Calculations on a dilute Ga solute in gupeiite (Fe<sub>3</sub>Si) with r2SCAN (remark: it replaces Si; with a chemical potential of -0.62 eV for the replaced atom) yield a heat of solution from its element of 0.05 eV. With r2SCAN+rVV10, we obtain for a dilute Pd solute in NiAs-type ScTe (remark: it replaces Te; with a chemical potential of -2.6 eV for the replaced atom) a heat of solution from its element of -0.69 eV. Calculations on a dilute As solute in orthorhombic ScMnSi<sub>2</sub> (space group Pbam) with r2SCAN (remark: it replaces Si; with a chemical potential of -0.14 eV for the replaced atom) yield a heat of solution from its element of -0.66 eV. With r2SCAN, we obtain for a dilute P solute in cubic ScV<sub>2</sub>Al<sub>20</sub> (space group Fd-3m) (remark: it replaces Al; with a chemical potential of 0.0 eV for the replaced atom) a heat of solution from its element of 0.43 eV. With r2SCAN, we obtain for a dilute Ga solute in Y3Rh2Si3 (space group Cmcm) (remark: it replaces Si; with a chemical potential of -1.31 eV for the replaced atom) a heat of solution from its element of -0.86 eV. With r2SCAN, we obtain for a dilute Si solute in cubic Mn<sub>23</sub>C<sub>6</sub> (space group Fm-3m) (remark: it replaces Mn; with a chemical potential of -0.07 eV for the replaced atom) a heat of solution from its element of -1.12 eV. With r2SCAN, we obtain for a dilute Mn solute in kagome FeSn (space group P6/mmm) (remark: it replaces Fe; with a chemical potential of 0.0 eV for the replaced atom) a heat of solution from its element of -0.21 eV. Calculations on a dilute Rh solute in L12 ScAl<sub>3</sub> with r2SCAN (remark: it replaces Al; with a chemical potential of -0.33 eV for the replaced atom) yield a heat of solution from its element of -1.68 eV.